compound  space group  functional  remark  total spin moment per formula unit [μB]
NiVMgLi<sub>5</sub>As<sub>4</sub>  I222, no. 23  r2SCAN+rVV10  -  0.00
GaCo<sub>2</sub>Ir  F-43m, no. 216  HSE12s  -  3.94
rhombohedral CrBr<sub>3</sub>  -  B3LYP  it relaxed far from the starting structure  3.0
Pb<sub>5</sub>Pd<sub>8</sub>Li<sub>3</sub>  Pm-3m, no. 221  r2SCAN+rVV10  -  0.00
MnLaSiF  R-3m, no. 166  r²SCAN  -  0.00
Ni<sub>15</sub>Fe<sub>4</sub>Ta  P4/mmm, no. 123  r²SCAN  -  0.00
AcTlO<sub>3</sub>  P2<sub>1</sub>/m, no. 11  r²SCAN  -  0.00
HgSO<sub>3</sub>F  P-1, no. 2  r2SCAN+D4  -  0.00